First-principles data

In6TeS12 [R-3] by PET-OMat-S (machine-learned potential) (remark: doubtful: it relaxed to a cell whose proportions differ from the given one's by over 8%) → lowest zone-center optical phonon frequency (negative if imaginary) 46.12 cm^-1
BaSr2MnO5 [I4/mcm] by r2SCAN+U → V/N 15.4 Å3/atom
Ga<sub>2</sub>GeSb [Cm] by r2SCAN+rVV10 → V/N 25.1 Å3/atom
Ag3SF [R3] by r2SCAN meta-GGA → conduction-band effective mass 0.32 m_e
Ga<sub>2</sub>Ge<sub>2</sub>O<sub>7</sub> [P-1] by r2SCAN meta-GGA → shear modulus of elasticity 105 GPa, modulus of elasticity 271 GPa
Au8Cu6InGa [Cmmm] by WC (remark: doubtful: it includes the strain energy of another functional's geometry) → E<sub>form</sub> -0.08 eV per atom
Cd<sub>2</sub>HgZnTe<sub>4</sub> [P3m1] by DFT-LDA (remark: without LO-TO splitting) → highest Γ-point phonon frequency 187 cm^-1
Tl<sub>3</sub>(SO<sub>4</sub>)F [P-43m] by r2SCAN meta-GGA → conduction-band effective mass 0.33 m_e
YbRhIn<sub>4</sub> [Pmma] by r2SCAN meta-GGA → mean Bader atomic volume of ytterbium 18.7 Å3, mean Bader atomic volume of rhodium 21.3 Å3, mean Bader atomic volume of indium 24.0 Å3
PbHg<sub>4</sub>S<sub>3</sub>Se<sub>2</sub> [C2/m] by DFT (PBEsol) → V/N 22.2 Å3/atom
AuSn<sub>2</sub>S [R-3m] by r2SCAN meta-GGA → 5d-projected local density of states at the Fermi level per eV per gold atom 0.056, 5s-projected local density of states at the Fermi level per eV per tin atom 0.091, 5p-projected local density of states at the Fermi level per eV per tin atom 0.45, 3p-projected local density of states at the Fermi level per eV per sulfur atom 0.26
Ca<sub>3</sub>Cr<sub>2</sub>Si<sub>3</sub>O<sub>12</sub> [Ia-3d] by r2SCAN+U → shear modulus of elasticity 95.5 GPa, modulus of elasticity 239 GPa, Poisson ratio (ν) 0.25, crystal density 3.84 g cm⁻³, B 161 GPa, universal anisotropic index 0.09 [measured: shear modulus 92 GPa (uvarovite garnet), density 3.78 g/cm³ (garnet), bulk modulus 165.2 GPa (uvarovite)]
Mg<sub>5</sub>ZrAu<sub>6</sub> [Immm] by r2SCAN meta-GGA → interband contribution to ε<sub>2</sub> at 3 eV 7.9, interband contribution to ε<sub>2</sub> at 5 eV 4.2
lanthanum orthotellurate [P2<sub>1</sub>/c] by r2SCAN meta-GGA → n-type DOS effective mass 0.96 m_e, CB effective density of states at 300 K 2.3e+19 per cm³, energy distance from the lowest conduction band to the next 0.35 eV, effective mass (holes) 5.7 m_e, hole DOS mass m<sub>dh</sub> 14 m_e, N<sub>v</sub> at 300 K 1.3e+21 per cm³
Mn<sub>2</sub>FeCo<sub>2</sub>IrAl<sub>2</sub> [P-4m2] by r2SCAN+SOC → magneto-crystalline anisotropy energy density K<sub>MCA</sub> -3.21 MJ/m³, magnetocrystalline anisotropy energy -0.40 meV per magnetic atom, total spin magnetisation (μ₀M_spin) 0.82 T
TiNbMoCu [F-43m] by PET-MAD-S 1.6 (machine-learned potential) → lowest zone-center optical phonon frequency (negative if imaginary) 170.6 cm^-1